Compound  Space group  Method  Result
Al<sub>7</sub>Ni<sub>16</sub>Sc<sub>6</sub>  Fm-3m  r²SCAN  average net Bader charge per Sc atom 1.56 e; average net Bader charge per Ni atom -1.32 e; average net Bader charge per Al atom 1.69 e
BaCuF<sub>7</sub>Mg  P2<sub>1</sub>/c  r²SCAN  average net Bader charge per Ba atom 1.77 e; average net Bader charge per Cu atom 1.76 e; average net Bader charge per Mg atom 1.79 e; average net Bader charge per F atom -0.76 e